NiAs-type AlAs (space group P63/mmc) was studied in r2SCAN, where its total spin moment per formula unit equals 0.00 μB.